Compound  Symmetry  Theory  Result
Pd2 Y1 Zn1  Fm-3m  HISS  unit-cell volume 287.8 Å³; number of formula units Z 4
Ge1 P6 Pb3 Sn2  P31m  r²SCAN+D3(BJ)  unit-cell volume (Z = 1) 351.9 Å³
SrCaO2  P4/mmm  r2SCAN  unit-cell volume (4 atoms) 62.36 Å³; volume per atom 15.59 Å³
La5 Ni1 Pb3  P6_3/mcm  PBE  unit-cell volume 581.8 Å³; number of atoms in the cell 18
C7H7NO2S4  P2_1/c  HSE06+D3  unit-cell volume 1025 Å³; number of atoms in the cell 84
Fe1 Si2 Y2  C2/m  r2SCAN  unit-cell volume (20 atoms) 389.2 Å³; volume per atom 19.46 Å³
Sr2PbO4-type Cd2SnO4  -  MACE-MPA-0 (machine-learned potential)  unit-cell volume (14 atoms) 184.8 Å³
rock-salt ScSe  -  HSE06  unit-cell volume 160.8 Å³; number of atoms in the cell 8
Cs3 La1 Sb2  Ibam  r²SCAN+rVV10  unit-cell volume (Z = 4) 1248 Å³
T2-Mo5B2Si  -  r2SCAN  unit-cell volume (32 atoms) 403.6 Å³
C1 Ca1 N2  R-3m  PBEsol  unit-cell volume (hexagonal axes, Z = 3) 171.0 Å³
Ba1 Cu1 Sb1  Cmcm  HISS  unit-cell volume 352.3 Å³; number of atoms in the cell 12
TaNbW2S2O6  Cm  r2SCAN  unit-cell volume 316.1 Å³; number of atoms in the cell 24
Ge1 Nb1 Si7 W3  P4mm  r2SCAN  unit-cell volume 166.6 Å³; number of formula units Z 1
Cu1 Ra1 Se3 Y1  Cmcm  r²SCAN+rVV10  unit-cell volume (Z = 4) 632.4 Å³
Hg1 Mg2 Pb1  Fm-3m  PET-MAD-S 1.6 (machine-learned potential)  unit-cell volume (16 atoms) 366.1 Å³